Calculated properties

r2SCAN+rVV10 gives monoclinic CsRuBrF5 in P2_1/m a cell volume V (16 atoms) of 300.0 Å³.